Compound & Symmetry & Functional & Computed band gap [eV] \\
\hline
B$_2$O$_{10}$V$_5$ & #18 & HSE & 1.69 \\